Formula  Symmetry  Functional  r2SCAN plasma energy including any spin-orbit correction [eV]
Ge3Pt7Sr2Zr  I-4m2  the bands' velocities (r2SCAN, with PBEsol's spin-orbit correction)  2.74
CaPPt  P-6m2  the bands' velocities (r2SCAN, with PBEsol's spin-orbit correction)  5.51
Ca4MgPb3  I4/mcm  the bands' velocities (r2SCAN, with PBEsol's spin-orbit correction)  1.91